Simulation summary

PBEsol run on Sc6BiO12 (space group No. 148) finished: unit cell volume (hexagonal axes, 57 atoms) = 663.8 Å³
SG4 run on rock-salt GeSe (space group Fm-3m) finished: unit cell volume = 169.1 Å³, number of atoms in the cell = 8